DFT results

Q: What does r2SCAN meta-GGA give for Tl2GeI4 (P2_12_12, #18)?
A: The conventional cell volume is 591.2 Å³, the number of formula units Z is 2 and the volume per atom is 42.23 Å³.

Task: estimate the r2SCAN+rVV10 result for Pb3US6 (P21/c).
Answer: conventional cell volume (Z = 2) 519.0 Å³

Q: What does DFT (PBEsol) give for AuPd5As (P4/mmm, #123)?
A: The conventional cell volume (7 atoms) is 109.0 Å³ and the volume per atom is 15.57 Å³.

Q: What does r2SCAN meta-GGA give for Ti6MnCu (I4/mmm, #139)?
A: The conventional cell volume (16 atoms) is 246.9 Å³.

Q: What does PET-OMAD-S (machine-learned potential) give for TaSiC2 (R3m, #160)?
A: The conventional cell volume (hexagonal axes) is 146.3 Å³ and the number of atoms in the cell is 12.

Task: estimate the PET-MAD-S 1.6 (machine-learned potential) result for BaSrBiAsO6 (R3).
Answer: conventional cell volume (hexagonal axes, 30 atoms) 423.3 Å³

Task: estimate the r2SCAN meta-GGA result for CuSn (P2_1/m, #11).
Answer: conventional cell volume 72.66 Å³ and number of atoms in the cell 4

Task: estimate the r2SCAN meta-GGA result for Cu3Si2GeP6 (C2, #5).
Answer: conventional cell volume 429.1 Å³ and number of formula units Z 2

Q: What does r2SCAN meta-GGA give for Bi14WO24 (P1, #1)?
A: The conventional cell volume (39 atoms) is 666.9 Å³.

Task: estimate the HSE06+D3 result for CS2 (P4_2/mnm, #136).
Answer: conventional cell volume 186.3 Å³ and number of formula units Z 2

Q: What does DFT (PBE) give for Ag2In2SeS3 (C2, #5)?
A: The conventional cell volume is 417.4 Å³, the number of atoms in the cell is 16 and the volume per atom is 26.09 Å³.

Task: estimate the r2SCAN+SOC result for PtAu (Pmmn, #59).
Answer: conventional cell volume 65.14 Å³, number of atoms in the cell 4 and volume per atom 16.29 Å³

Task: estimate the r2SCANh result for ZnGa14GeN16 (Pmm2).
Answer: conventional cell volume 361.3 Å³, number of atoms in the cell 32 and volume per atom 11.29 Å³

Q: What does optPBE-vdW give for CaZn2Al2 (P4/mmm, #123)?
A: The conventional cell volume is 98.17 Å³ and the number of formula units Z is 1.

Q: What does DFT-LDA give for SnSb2Te4 (R-3m, #166)?
A: The conventional cell volume (hexagonal axes, Z = 3) is 654.8 Å³.

Q: What does WC give for HfZnAl2 (Cmmm, #65)?
A: The conventional cell volume (8 atoms) is 129.5 Å³.

Q: What does r2SCAN+U give for MnO2 (I4/m, #87)?
A: The conventional cell volume (Z = 8) is 270.2 Å³.

Q: What does r2SCAN+rVV10 give for KLaOs4P4 (Cmmm, #65)?
A: The conventional cell volume is 367.2 Å³ and the number of formula units Z is 2.

Task: estimate the r2SCAN+rVV10 result for antifluorite K2O.
Answer: conventional cell volume 252.7 Å³ and number of atoms in the cell 12

Q: What does r2SCAN meta-GGA give for Ag8Al7TcF32 (P-1, #2)?
A: The conventional cell volume (Z = 1) is 605.3 Å³.

Q: What does SevenNet-l3i5 (machine-learned potential) give for YScLu4Ta2O14 (C2/m)?
A: The conventional cell volume (44 atoms) is 559.3 Å³.

Q: What does PET-OMat-S (machine-learned potential) give for CdWSe4 (P2/c, #13)?
A: The conventional cell volume (12 atoms) is 309.0 Å³.

Task: estimate the DFT (PBEsol) result for Zr2MoGa2 (P4/mbm).
Answer: conventional cell volume (10 atoms) 176.8 Å³

Q: What does DFT (PBEsol) give for In3Al2AsSb4 (Imm2, #44)?
A: The conventional cell volume (20 atoms) is 620.4 Å³.

Q: What does PET-OMat-S (machine-learned potential) give for CoPd2Ni (R3m)?
A: The conventional cell volume (hexagonal axes, Z = 6) is 319.2 Å³.

Q: What does DFT (PBE) give for PdNi3Si6 (R-3m, #166)?
A: The conventional cell volume (hexagonal axes, 30 atoms) is 410.4 Å³.

Q: What does r2SCAN+rVV10 give for PtNiF2 (R-3m)?
A: The conventional cell volume (hexagonal axes) is 170.1 Å³ and the number of atoms in the cell is 12.

Task: estimate the PET-OMat-S (machine-learned potential) result for GeBiInSe4 (I-4m2, #119).
Answer: conventional cell volume 374.1 Å³, number of formula units Z 2 and volume per atom 26.72 Å³

Q: What does GFN1-xTB (tight binding) give for W3PtS5Se3 (P3m1, #156)?
A: The conventional cell volume is 207.9 Å³ and the number of formula units Z is 1.

Q: What does r2SCAN+rVV10 give for Ca2HfF8 (C2/m, #12)?
A: The conventional cell volume is 304.5 Å³ and the number of formula units Z is 2.

Q: What does DFT-LDA give for Ge (R-3m)?
A: The conventional cell volume (hexagonal axes, 3 atoms) is 55.54 Å³ and the volume per atom is 18.51 Å³.

Task: estimate the r2SCAN meta-GGA result for Hf4Os2Ir5Ge6 (I4/mmm).
Answer: conventional cell volume 542.0 Å³ and number of formula units Z 2